Simulation summary

HfCs4GeCl12 (R-3m) was studied in PET-OMat-S (machine-learned potential), where its unit cell volume (hexagonal axes, Z = 3) equals 1821 Å³.

zinc-blende HgTe was studied in PBEsol, where its unit cell volume (Z = 4) equals 276.9 Å³.

Within r2SCAN, Ti3ScCN3 (Pm-3m) is found to have a unit cell volume of 80.32 Å³ and a number of formula units Z of 1.

In2Ag2La (Fmmm) was studied in PET-OMAD-S (machine-learned potential) (remark: doubtful: it relaxed to a cell whose proportions differ from the given one's by over 8%), where its unit cell volume (20 atoms) equals 476.0 Å³ and its volume per atom equals 23.80 Å³.

Within r2SCAN, LaZr3N4 (Pm-3m) is found to have a unit cell volume (8 atoms) of 108.9 Å³.

Ca2H2O2ClBr (P3m1) was studied in OFR2, where its unit cell volume (Z = 1) equals 128.7 Å³ and its volume per atom equals 16.08 Å³.

Within r2SCAN, In2Cu2O5 (P2/c) is found to have a unit cell volume of 428.8 Å³ and a number of atoms in the cell of 36.

Within rev-vdW-DF2, GeAs4Se7 (P-3m1) is found to have a unit cell volume of 276.0 Å³ and a number of formula units Z of 1.

CsScHf3Se8 (P-3m1) was studied in r²SCAN+rVV10, where its unit cell volume (13 atoms) equals 440.3 Å³.

Within r²SCAN+U, Cu2O5Se (C2/m) is found to have a unit cell volume (Z = 4) of 405.4 Å³.

Within r2SCAN, Cs2MgH4 (I4/mmm) is found to have a unit cell volume (14 atoms) of 273.3 Å³.

Within r²SCAN+D3(BJ), MoTa3O6 (R3) is found to have a unit cell volume (hexagonal axes) of 335.2 Å³, a number of atoms in the cell of 30 and a volume per atom of 11.17 Å³.

Hf3W3Ge2Si (P-62m) was studied in rMS-RPBEl, where its unit cell volume equals 150.0 Å³, its number of atoms in the cell equals 9 and its volume per atom equals 16.66 Å³.

Within SevenNet-l3i5 (machine-learned potential), GaTiSc2 (P4/mmm) is found to have a unit cell volume of 79.36 Å³, a number of formula units Z of 1 and a volume per atom of 19.84 Å³.

Within revTPSS, MoTiN2 (P-3m1) is found to have a unit cell volume (4 atoms) of 39.25 Å³.

GaCuNi2 (P4/mmm) was studied in HSE12s, where its unit cell volume equals 45.73 Å³ and its number of atoms in the cell equals 4.

CoGdGe3 (Pmn21) was studied in HSE06, where its unit cell volume (Z = 2) equals 179.7 Å³.

Within PET-MAD-S 1.6 (machine-learned potential), 2H-AlP is found to have a unit cell volume (Z = 2) of 82.38 Å³.

Rb3KCl8 (P1) was studied in PET-MAD-S 1.6 (machine-learned potential), where its unit cell volume equals 419.7 Å³ and its number of atoms in the cell equals 12.

Se (Pm-3m) was studied in PBEsol, where its unit cell volume equals 21.62 Å³ and its number of atoms in the cell equals 1.

Cu2Co (P-3m1) was studied in PET-OMat-S (machine-learned potential), where its unit cell volume (Z = 1) equals 34.39 Å³.

C14 Laves phase Tc2Sc (P63/mmc) was studied in r2SCAN, where its unit cell volume (Z = 4) equals 201.3 Å³.

Within PBEsol, ZnCsP (P63/mmc) is found to have a unit cell volume (6 atoms) of 163.3 Å³.

ZnAu3 (P4/mmm) was studied in BEEF-vdW, where its unit cell volume equals 70.53 Å³ and its number of atoms in the cell equals 4.

Ag2PbSe2 (P-3m1) was studied in PBEsol, where its unit cell volume equals 118.0 Å³ and its number of atoms in the cell equals 5.

WPdCu (Cmcm) was studied in PET-OMat-S (machine-learned potential), where its unit cell volume (Z = 4) equals 171.4 Å³.

Pt2ThSi2 (P4/nmm) was studied in r2SCAN, where its unit cell volume equals 179.3 Å³ and its number of formula units Z equals 2.

Cd2RuTm2 (I4/mmm) was studied in r2SCAN, where its unit cell volume (Z = 2) equals 216.1 Å³.

Sn4SiC3 (R3m) was studied in r2SCAN, where its unit cell volume (hexagonal axes) equals 434.1 Å³ and its number of atoms in the cell equals 24.

AlScCO (R-3m) was studied in r²SCAN+D4, where its unit cell volume (hexagonal axes) equals 276.2 Å³ and its number of formula units Z equals 6.

Within r2SCAN, Al6MnSr (P4/mmm) is found to have a unit cell volume of 160.9 Å³ and a number of atoms in the cell of 8.

AgCsC2 (P42/mmc) was studied in PBEsol, where its unit cell volume (Z = 2) equals 235.6 Å³ and its volume per atom equals 29.45 Å³.